First-principles data

When CsAuUTe3 (Cmcm) is calculated with r2SCAN+rVV10, the unit-cell volume is 842.9 Å³ and the number of atoms in the cell is 24.
We ran PBEsol on AgGaTe2 (I-42d) and found that its unit-cell volume is 476.1 Å³ and its number of atoms in the cell is 16.
We ran r2SCAN+D4 on LiSc(CN2)2 (P2/m) and found that its unit-cell volume (Z = 1) is 89.52 Å³.
We ran HSE06 on ScY2AlO6 (C2/m) and found that its unit-cell volume (20 atoms) is 224.7 Å³.
We ran PBEsol on Pt5Ag4 (I4/m) and found that its unit-cell volume is 281.7 Å³ and its number of atoms in the cell is 18.
When Ga2AlPAs2 (I-4m2) is calculated with OFR2, the unit-cell volume (12 atoms) is 260.1 Å³.
When Ba2Cu3Ga (Pmm2) is calculated with r2SCAN+SOC, the unit-cell volume is 152.5 Å³ and the number of formula units Z is 1.
We ran PET-MAD-S 1.6 (machine-learned potential) on Ta2TiSi3C6 (P3m1) and found that its unit-cell volume (Z = 1) is 144.4 Å³.
When Ba2Pt (Pnma) is calculated with r²SCAN, the unit-cell volume is 536.6 Å³, the number of formula units Z is 4 and the volume per atom is 44.72 Å³.
We ran r²SCAN on NaLiZn2N2 (P-4m2) and found that its unit-cell volume is 65.40 Å³ and its number of formula units Z is 1.
We ran PET-MAD-S 1.6 (machine-learned potential) on Pb4SnSe5 (I4/mmm) and found that its unit-cell volume (20 atoms) is 583.5 Å³.
When tetradymite (Bi2Te2S) is calculated with r2SCAN+rVV10, the unit-cell volume (hexagonal axes, 15 atoms) is 478.9 Å³.
We ran r2SCAN+rVV10 on CuMgZnInSe4 (I-4) and found that its unit-cell volume is 387.2 Å³ and its number of atoms in the cell is 16.
When Fe3CuO (Pm-3m) is calculated with r²SCAN, the unit-cell volume is 55.51 Å³ and the number of formula units Z is 1.
When TiFeNiAl (F-43m) is calculated with PET-OMat-S (machine-learned potential), the unit-cell volume is 200.3 Å³ and the number of formula units Z is 4.
We ran r²SCAN on Sc3FeO (Pm-3m) and found that its unit-cell volume (5 atoms) is 82.42 Å³ and its volume per atom is 16.48 Å³.
We ran HSE06 on LuAlTa2O8 (Imm2) and found that its unit-cell volume (24 atoms) is 277.8 Å³.
When SrB2HfO6 (R-3c) is calculated with PBEsol, the unit-cell volume (hexagonal axes) is 724.1 Å³, the number of formula units Z is 6 and the volume per atom is 12.07 Å³.
When BaPdInGa (R3m) is calculated with r²SCAN, the unit-cell volume (hexagonal axes, Z = 3) is 323.9 Å³.
When Hg2HfSe4 (I-4) is calculated with PBEsol, the unit-cell volume (Z = 2) is 392.1 Å³.
When K2S3 (Cmc21) is calculated with r2SCAN+D3(BJ)-ATM, the unit-cell volume (20 atoms) is 529.5 Å³ and the volume per atom is 26.47 Å³.
We ran MACE-MPA-0 (machine-learned potential) on Fe4Co3Ni (Pmmm) and found that its unit-cell volume is 93.47 Å³ and its number of formula units Z is 1.
When Bi2STeI2 (Pm) is calculated with r2SCAN+D3(BJ), the unit-cell volume is 221.5 Å³ and the number of atoms in the cell is 6.
We ran r²SCAN on Hf2Co21B6 (Fm-3m) and found that its unit-cell volume (Z = 4) is 1166 Å³.
We ran SevenNet-0 (machine-learned potential) on Ti5In3 (P6_3/mcm) and found that its unit-cell volume (Z = 2) is 309.2 Å³.
We ran r²SCAN on SrGaGe (P6_3/mmc) and found that its unit-cell volume (12 atoms) is 298.7 Å³.
When Pb3Hg3SeTe5 (Cm) is calculated with MACE-MPA-0 (machine-learned potential), the unit-cell volume is 903.6 Å³ and the number of formula units Z is 2.
When Ag2HgSnSeS3 (Cm) is calculated with r2SCAN+rVV10, the unit-cell volume (Z = 2) is 400.0 Å³ and the volume per atom is 25.00 Å³.
When Sr2Ti4O9F2 (C2/m) is calculated with r²SCAN, the unit-cell volume (34 atoms) is 417.9 Å³.
We ran r2SCAN+rVV10+SOC on LaRu2SiGeN (I4mm) and found that its unit-cell volume is 198.8 Å³ and its number of formula units Z is 2.
When ScCrTeO6 (P321) is calculated with r2SCAN+U, the unit-cell volume is 301.3 Å³ and the number of formula units Z is 3.
We ran MACE-MPA-0+D3(BJ) (machine-learned potential) on BiSbSTe2 (R3m) and found that its unit-cell volume (hexagonal axes) is 451.0 Å³, its number of formula units Z is 3 and its volume per atom is 30.06 Å³.